## hexagonal SnBaAsO [P63mc]
r2SCAN+rVV10 results
remark: elastically unstable
elastic constant (C11): 51.9 GPa
elastic constant (C12): 89.3 GPa
elastic constant (C13): 23.4 GPa
elastic constant (C33): 67.0 GPa
elastic constant (C44): 25.1 GPa

## tetragonal ordered HfIn0.8Al0.2 [P4/mmm]
r2SCAN results
elastic constant (C11): 197 GPa
elastic constant (C12): 62.8 GPa
elastic constant (C13): 71.9 GPa
elastic constant (C33): 170 GPa
elastic constant (C44): 83.3 GPa
elastic constant (C66): 39.6 GPa

## monoclinic TiCrO4 [P21/c]
r2SCAN+U results
elastic constant (C46): -52.1 GPa

## tetragonal FeNbHf2 [P4/mmm]
r2SCAN results
elastic constant (C11): 243 GPa
elastic constant (C12): 87.0 GPa
elastic constant (C13): 102 GPa
elastic constant (C33): 188 GPa
elastic constant (C44): 69.1 GPa
elastic constant (C66): 34.0 GPa

## monoclinic PuRb2CsF6 [P21/c]
r2SCAN results
elastic constant (C44): 8.9 GPa
elastic constant (C55): 7.7 GPa
elastic constant (C66): 6.6 GPa
elastic constant (C15): 1.3 GPa
elastic constant (C25): 1.0 GPa
elastic constant (C35): 3.8 GPa

## cubic GaCoMnCr [F-43m]
r2SCAN results
elastic constant (C11): 172 GPa
elastic constant (C12): 101 GPa
elastic constant (C44): 120 GPa

## orthorhombic Lu3Ge4 [Cmcm]
r2SCAN results
elastic constant (C11): 144 GPa
elastic constant (C12): 53.6 GPa
elastic constant (C13): 54.3 GPa
elastic constant (C22): 172 GPa
elastic constant (C23): 49.2 GPa
elastic constant (C33): 146 GPa

## TiNb2O6 [C2]
r2SCAN+U results
elastic constant (C44): 100 GPa
elastic constant (C55): 92.2 GPa
elastic constant (C66): 93.9 GPa
elastic constant (C15): -4.8 GPa
elastic constant (C25): -24.4 GPa
elastic constant (C35): 2.0 GPa

## Ba2AuGe [Cmcm]
r2SCAN results
elastic constant (C44): 7.0 GPa
elastic constant (C55): 31.3 GPa
elastic constant (C66): 11.5 GPa

## orthorhombic Cr4Ti2Si5 [Ibam]
r2SCAN results
elastic constant (C44): 127 GPa
elastic constant (C55): 113 GPa
elastic constant (C66): 137 GPa

## tetragonal Al2CuIr2MnZr2 [P-4m2]
r2SCAN results
elastic constant (C11): 248 GPa
elastic constant (C12): 100 GPa
elastic constant (C13): 151 GPa
elastic constant (C33): 196 GPa
elastic constant (C44): 69.7 GPa
elastic constant (C66): 27.2 GPa

## MgNiF5 [P21/c]
r2SCAN+U results
elastic constant (C44): 38.7 GPa
elastic constant (C55): 38.2 GPa
elastic constant (C66): 85.5 GPa
elastic constant (C15): 3.5 GPa
elastic constant (C25): 5.6 GPa
elastic constant (C35): -10.1 GPa